We ran r2SCAN on SrHfN$_2$ (P4/nmm, tetragonal) and found that its density is 7.33 g/cm³, its energy above competing phases is -93 meV/atom and its cohesive energy is 6.05 eV/atom.
We ran r2SCAN on Sc$_2$AsSe (R$\bar{3}$m, rhombohedral) and found that its density is 4.94 g/cm³, its energy above competing phases is 6 meV/atom, its cohesive energy is 5.12 eV/atom and its states at Fermi level is 0.42 per eV per atom.
We ran r2SCAN+D4 on hexagonal HgO and found that its density is 10.95 g/cm³ and its energy above competing phases is -409 meV/atom. Experiment gives HgO (P3121) a density of 11.14 g/cm³ (trigonal).
When ilmenite CdTiO$_3$ (R$\bar{3}$, rhombohedral) is calculated with optB86b-vdW, the density is 5.82 g/cm³ and the energy above competing phases is -25 meV/atom. In the lab, CdTiO3 (R-3) shows a density of 5.8 g/cm³ (ilmenite).
When Co$_3$B$_2$ (Pnnm, orthorhombic) is calculated with r2SCAN, the density is 7.92 g/cm³, the energy above competing phases is 53 meV/atom, the cohesive energy is 5.49 eV/atom and the states at Fermi level is 0.31 per eV per atom.
We ran r2SCAN on Sr2HfZrP4 (P-1) and found that its density is 5.211 g/cm³, its mean distance to the nearest neighbour is 2.739 Å, its lattice constant a is 7.890 Å, its lattice constant b is 8.004 Å and its lattice constant c is 8.014 Å.
We ran r2SCAN on ordered V$_3$As$_{0.2}$P$_{12.8}$ (C2, monoclinic) and found that its density is 3.50 g/cm³, its energy above competing phases is 24 meV/atom, its cohesive energy is 4.01 eV/atom and its states at Fermi level is 0.11 per eV per atom.
When glassy As$_{28}$Ge$_{41}$Te$_{31}$ is calculated with r2SCAN+rVV10 (remark: a learned potential made the glass), the density is 5.36 g/cm³.
We ran r2SCAN on Nb2V2Si3 (C2/m) and found that its density is 6.089 g/cm³, its mean distance to the nearest neighbour is 2.477 Å, its lattice constant a is 9.642 Å, its lattice constant b is 3.469 Å, its lattice constant c is 6.593 Å and its β of the conventional cell is 113.1 °.
When melt-quenched amorphous B$_{25}$Fe$_{15}$Ni$_{60}$ is calculated with r2SCAN (remark: a learned potential made the glass), the density is 8.04 g/cm³.
We ran r2SCAN+U on columbite CoNb$_2$O$_6$ and found that its density is 5.52 g/cm³ and its energy above competing phases is -46 meV/atom. Experiment gives it a density of 5.56 g/cm³.
When Cu2Al2SSe3 (P1) is calculated with r2SCAN, the density is 4.506 g/cm³, the mean distance to the nearest neighbour is 2.337 Å, the lattice constant a is 6.698 Å, the lattice constant b is 6.699 Å, the lattice constant c is 7.805 Å and the mean distance from the Al site to its 4 nearest neighbours is 2.367 Å.